Calculated properties

At the HSE06 level, a Ga-site vacancy in Ba4Ga2O7 in No. 14 (reduced coordinates (0.07, 0.07, 0.2), position 4e) shows a (3+/2+) triple donor level above the valence band of 0.48 eV, a (3+/2+) triple donor level below the conduction band of 4.56 eV, a (2+/1+) double donor level below the conduction band of 4.01 eV, a (1+/1-) transition level above the valence band of 1.49 eV and a (1+/1-) transition level below the conduction band of 3.56 eV.

According to r2SCAN+rVV10, La4GeI5 in C2/m has a width of the photon-energy range with indefinite permittivity of 0.40 eV, a chroma in the L*a*b* color space of 2, a CIE L* of 50, a color coordinate a* of -2, a colour coordinate b* of -1 and a plasma energy (minimum over polarisation directions) of 0.83 eV.

At the r2SCAN level, Sr5V3O13 in No. 176 shows an average linear thermal expansivity at T = 300 K of 11.4 10⁻⁶/K, a mean αL (300–1000 K) of 12.5 10⁻⁶/K, a direction-averaged linear thermal expansivity at 300 K from a full quasi-harmonic calculation of 12.2 10⁻⁶/K, an average Gruneisen parameter at 300 K of 1.17, a thermal pressure slope αV·KT at 300 K of 2.4 MPa/K and a ΔVZP/V_static of 0.69 % of volume.

At the HISS level, Ta2NbC2 in No. 15 shows a near-Fermi-level density of states (DOS, window half-width ≈ 0.2 eV) of 0.289 states/eV per atom.

At the r2SCAN+rVV10 level, a film of Ir(001) on Nb2O5(111) (B-type pentoxide structure) (remark: this method failed a lab check: a work of adhesion's change between two substrates) shows an ideal work of separation of 1.28 J/m², an adhesion work (no more than twice the surface energy of the metal) of 1.28 J/m² and a contact angle (CA) of 130 °.

According to r2SCAN with HSE06 band edges, S on the O site in PdB2O4 in No. 122 (at (0.07, 0.66, 0.25), Wyckoff 16e, for the growth condition that minimizes the defect's E_f) has a ΔHf (EF = E_VBM + Eg/2) of 4.36 eV.

At the r2SCAN+U level, Sr6Co3FeO12 in No. 5 (remark: without LO-TO splitting) shows a highest phonon wavenumber at q = 0 (without LO–TO splitting) of 610 cm^-1.

According to revTPSS, γ-TiAl in P4/mmm has a magnetization M of 0.00 μ_B/atom.